TiAu2 (I4/mmm), +1.5% (110) biaxial strain, out-of-plane dimension fixed by AM05 (remark: doubtful: the smearing may have much effect on the result) => magnetic moment 0.09 μB/atom
Sr2Bi2O2S3 (C2/m) by r2SCAN+SOC => Seebeck coefficient S of the undoped material at 900 K 134 μV/K
B5CN4 (I-4) by PBEsol with the coupling to phonons => electronic specific heat coefficient γ 9.45 mJ/(mol K²)
LiLa2Cr3O6(CO3)2 (P-1) by HSE06 hybrid DFT => calculated min. direct gap 4.73 eV
Sc10Ge3As3 (P-62m) by r2SCAN meta-GGA => number of electrons per f.u. not assigned to any atom 0.35
Ru3RhCo6 (P3m1), +4.5% axial strain in the [1-100] direction by DFT (PBEsol) => atomic volume 12.0 A^3/atom
CaCu2Ga3 (P6/mmm) by r2SCAN meta-GGA => C11 148 GPa, C12 49.1 GPa, C13 47.4 GPa, C33 202 GPa, C44 59.3 GPa
Rh2TaSi (Cmcm) by r2SCAN meta-GGA => DOS at the Fermi level 0.35 per eV per atom